{"compound": "Ag2SnGeS4", "space_group": "Pmn2_1, no. 31", "system": "p-type carriers", "method": "HSE06 with spin–orbit coupling", "Seebeck coefficient α for a doping density of 1e+18/cm³ at 900 K [μV K⁻¹]": 701, "Seebeck coefficient α for a doping density of 1e+19/cm³ at 900 K [μV K⁻¹]": 503, "Seebeck coefficient α for a doping density of 1e+20/cm³ at 900 K [μV K⁻¹]": 305, "Seebeck coefficient α for a doping density of 1e+21/cm³ at 900 K [μV K⁻¹]": 114}
{"compound": "Li4Nd3Ge4", "space_group": "Immm", "method": "r2SCAN", "Nd 5d PDOS per atom integrated over occupied states": 2.2, "barycentre of the filled part of the Nd 5d band referenced to the Fermi energy [eV]": -1.71, "Ge 4s PDOS per atom integrated over occupied states": 1.4, "barycentre of the filled part of the Ge 4s band referenced to the Fermi energy [eV]": -7.78, "Ge 4p PDOS per atom integrated over occupied states": 3.3, "barycentre of the filled part of the Ge 4p band referenced to the Fermi energy [eV]": -1.56}
{"compound": "IrCu2", "space_group": "C2/m, no. 12", "method": "r2SCAN", "Ir 5d partial density of states at the Fermi level per eV per Ir atom": 0.96, "Cu 3d partial density of states at the Fermi level per eV per Cu atom": 0.16}
{"compound": "Cu7Al3", "space_group": "C2/m", "method": "r2SCAN", "reflectivity at 450 nm [%]": 56, "reflectivity at 550 nm [%]": 54, "reflectivity at 633 nm [%]": 53, "reflectivity at 650 nm [%]": 56}
{"compound": "zincite (zinc(II) oxide)", "system": "Si substitutional on Zn", "method": "r²SCAN with HSE06 band edges", "remark": "further charges may be stable", "(2+/1+) thermodynamic transition level above the valence band edge [eV]": 2.40, "(2+/1+) thermodynamic transition level below the conduction band edge [eV]": 0.13, "donor ionization energy (1+/0) [eV]": 0.03}
{"compound": "BeHg4Se5", "space_group": "I-4", "method": "r2SCAN", "lowest q = 0 optical phonon frequency ν_opt (minus sign if imaginary) [cm-1]": 22.97, "κL perpendicular to c at 300 K [W/(m·K)]": 0.483}
{"compound": "Y2AuGe2", "space_group": "P4/mbm, no. 127", "method": "r2SCAN", "N(EF) including spin-orbit coupling [per eV per atom]": 0.44}
{"compound": "Hf2ZrCo", "space_group": "Pnma", "method": "r2SCAN", "unscreened plasma energy of the conduction electrons [eV]": 2.10, "minimum unscreened plasma energy over polarizations [eV]": 1.88, "lowest plasmon energy ħω_pl [eV]": 16.60, "plasmonic FOM (−Re ε/Im ε) at 633 nm": 0.05, "solar absorptance at zero transmittance [%]": 41, "daylight transmittance of a 10 nm film [%]": 20}